Simulation summary

Within rev-vdW-DF2, RePdS4 (P2/m, No. 10) is found to have a conventional cell volume of 106.0 Å³ and a number of atoms in the cell of 6.

Sn2GeN (P6_3/mmc, No. 194) was studied in MACE-MPA-0 (machine-learned potential), where its conventional cell volume (8 atoms) equals 155.2 Å³.

Pt4Ni2Ge3 (Amm2) was studied in PET-OMat-S (machine-learned potential), where its conventional cell volume equals 263.1 Å³ and its number of atoms in the cell equals 18.

SnCa3F2 (Cmcm, No. 63) was studied in DFT-r2SCAN, where its conventional cell volume equals 548.5 Å³, its number of formula units Z equals 4 and its volume per atom equals 22.86 Å³.